LiHg2TlO4 (space group I-42m) was studied in HSE06, where its unit-cell volume (Z = 2) equals 251.9 Å³.
Ru3Al5 (space group P-6m2) was studied in rSCAN, where its unit-cell volume equals 115.9 Å³, its number of atoms in the cell equals 8 and its volume per atom equals 14.49 Å³.
Within rMS-RPBEl, Ca3Ag2Ga (space group P4/mmm) is found to have a unit-cell volume of 156.7 Å³ and a number of atoms in the cell of 6.
Mn3(CO3)2Br2 (space group P-3) was studied in PBE, where its conventional cell volume equals 266.0 Å³ and its number of formula units Z equals 1.
Within PBEsol, K5NaO2S (space group Cm) is found to have a unit cell volume of 496.7 Å³ and a number of formula units Z of 2.
Within MS-PBEl, TiRuIr2O8 (space group Imm2) is found to have a unit cell volume (24 atoms) of 258.3 Å³.
Sm2Mn3Sb4S12 (space group C2/m) was studied in PBE+U, where its unit cell volume (42 atoms) equals 958.9 Å³ and its volume per atom equals 22.83 Å³.
Within r²SCAN, BiCr2O5 (space group P212121) is found to have a conventional cell volume (Z = 4) of 377.0 Å³.